Task: estimate the HSE06 result for monoclinic As1 Bi1 Hg1 Sr2 [P2$_{1}$/m].
Answer: calculated electronic band gap 0.00 eV

Task: estimate the HSE06 result for trigonal Co2 Ge1 Zn2 [P$\bar{3}$m1] (-2.4% [11$\bar{2}$0] uniaxial strain) (remark: without LO-TO splitting).
Answer: highest optical phonon frequency at Γ 309 cm^-1

Q: What does r2SCAN+rVV10 give for tetragonal lithium indium diselenide [P$\bar{4}$m2]?
A: The formation energy per atom is -1.02 eV atom⁻¹.

Q: What does r2SCAN with HSE06's shift give for a-Si$_{0.65}$Zn$_{0.17}$Al$_{0.1}$B$_{0.08}$O$_{1.74}$ (remark: a learned potential made the glass)?
A: The calculated band gap energy by the Tauc method is 5.390 eV and the RI at 633 nm is 1.539.

Q: What does r2SCAN with HSE06 band edges give for Cr on the Nb site in monoclinic Ca2 La1 Nb1 O6 [Pc]?
A: The number of singly occupied orbitals in the +1 charge state is 0.00, the number of singly occupied orbitals in the 0 charge state is 1, the number of singly occupied orbitals in the -1 charge state is 2 and the number of singly occupied orbitals in the -2 charge state is 3.

Task: estimate the PBEsol result for Pd2Pb3 [P63/mmc].
Answer: bulk elastic modulus 83 GPa

Q: What does r2SCAN+rVV10 give for EuSnI4 [C2/m]?
A: The V/N is 42.1 Å3/atom.

Q: What does r2SCAN give for CePt3Be2 [P6/mmm]?
A: The calculated electronic band gap is 0.00 eV.

Task: estimate the HSE06 result for tetragonal Cl5 Cu1 Fr2 [P4/mmm].
Answer: V/N 35.4 Å3/atom

Q: What does r2SCAN+rVV10 give for the Na_Se + Se_Na antisite pair in hexagonal sodium diselenide [P6$_{3}$/mmc] (charge: 0)?
A: The energy cost of swapping two nearby atoms is 3.08 eV.

Task: estimate the PBEsol result for CdGa4P4Se [R3m] (-0.5% uniaxial strain along [0001]).
Answer: lowest optical phonon frequency at Γ (imaginary shown as negative) 34.90 cm^-1

Q: What does r2SCAN+rVV10 give for amorphous Al60Sr40 oxide (remark: a learned potential made the glass)?
A: The density d is 3.64 g/cm3.

Task: estimate the r2SCAN+rVV10 shifted to the HSE06 gap result for monoclinic Cs3 S4 U1 [P2/c].
Answer: calculated energy difference ΔE (absorption onset minus band gap) 0.47 eV, threshold energy for direct absorption of 10 per micrometer 3.23 eV, optical absorption coefficient for vertical transitions at a wavelength of 589 nm 0.00 per μm and ideal solar cell efficiency for a 0.5 μm thick absorber with direct absorption only 6.1 %

Q: What does r2SCAN give for monoclinic Ag2 Au8 In3 [C2/m]?
A: The DOS at the Fermi level (SOC included) is 0.34 per eV per atom.

Task: estimate the r2SCAN result for In substituting for Ag in AgCuAu2Sn2 [C2/m] (1 in 6).
Answer: substitution energy 0.06 eV

Q: What does r2SCAN+rVV10 give for a-Hf$_{0.63}$Zr$_{0.37}$O$_{2}$ (remark: a learned potential made the glass)?
A: The mean Z*_Hf is 5.05 e, the mean Z*_O is -2.54 e and the mean Z*_Zr is 5.16 e.

Task: estimate the r2SCAN+U+rVV10 result for trigonal Br7 Mn3 S1 [P3].
Answer: electron DOS effective mass 2.5 m0, N$_{c}$ at 300 K 9.7e+19 per cm³, E(next same-spin CB) − E(lowest CB) 0.01 eV, opposite-spin CB edge relative to the overall CB minimum 2.29 eV, m$_{h}$* 1.6 m0 and density of states effective mass of holes 1.2 m0

Task: estimate the r2SCAN result for trigonal Ag8 Au1 F6 [P$\bar{3}$].
Answer: Ag 4d electron count per atom (filled states) 9.8, centre of gravity of the occupied Ag 4d states with respect to the Fermi energy -2.97 eV, Au 5d electron count per atom (filled states) 9.9, centre of gravity of the occupied Au 5d states with respect to the Fermi energy -3.03 eV, F 2p electron count per atom (filled states) 5.7 and centre of gravity of the occupied F 2p states with respect to the Fermi energy -4.27 eV

Q: What does r2SCAN give for hexagonal Ca1 Cu2 Ga3 [P6/mmm]?
A: The ρ$_{calc}$ is 6.30 g/cm3, the energy relative to competing phases is 18 meV per atom, the atomisation energy per atom is 3.41 eV atom⁻¹ and the density of states at the Fermi level is 0.24 per eV per atom.

Q: What does r2SCAN give for Ag2ZnSnS4 [I-42m]?
A: The Zn–S nearest-neighbor distance is 2.35 angstrom, the Sn–S nearest-neighbor distance is 2.43 angstrom and the Ag–S nearest-neighbor distance is 2.55 angstrom.

Q: What does HSE06 give for orthorhombic Mn3 Rb1 Te4 Tl1 [Pbam]?
A: The calculated direct band gap is 2.12 eV and the calculated band gap including spin-orbit coupling is 1.77 eV.

Q: What does r2SCAN give for rhombohedral Cl18 K2 La1 Nb6 [R$\bar{3}$]?
A: The hull distance is 12 meV per atom, the atomisation energy per atom is 4.32 eV atom⁻¹ and the ρ$_{calc}$ is 3.52 g/cm3.

Q: What does r2SCAN give for tetragonal Cu4 Ga1 Ni4 [I4/mmm]?
A: The density of states at the Fermi level is 0.53 per eV per atom.

Task: estimate the r2SCAN result for orthorhombic Sn5 Sr1 Zn1 [Cmc2$_{1}$].
Answer: formation energy per atom -0.22 eV atom⁻¹